Simulation summary

Calculations on tetragonal CdAs$_2$ (I4$_1$22) (bands: hse06, direction: fastest, kelvin: 300, field: 100, length: 50, mass: 0.24) with ensemble Monte Carlo (on r2SCAN's valleys corrected by HSE06, with an input set by hand) (remark: with an input chosen by hand) yield an electron ⟨v⟩ over the first 50 nm travelled at F = 100 kV/cm of 0.70 10⁷ cm/s and a longitudinal electron mobility (∥ E, Monte Carlo) of 160 cm2/V·s.